| Crystal | Symmetry | Method | Result |
|---|---|---|---|
| LiZrTaNbC2S2 | P63mc, no. 186 | r2SCAN | density 6.91 g/cc; decomposition energy ΔEd (compound minus competing phases) 77 meV per atom; cohesive energy (E_coh) 6.49 eV atom⁻¹; DOS at EF 0.44 per eV per atom |
| Sm4MgRh | F-43m, no. 216 | r2SCAN | density 7.13 g/cc; DOS at EF 0.70 per eV per atom |
| SrAlO2F | P1 | r2SCAN | density 3.80 g/cc; decomposition energy ΔEd (compound minus competing phases) 63 meV per atom; cohesive energy (E_coh) 5.94 eV atom⁻¹ |
| Mn3V3O8 | P-1, no. 2 | r2SCAN | density 4.85 g/cc; cohesive energy (E_coh) 5.70 eV atom⁻¹ |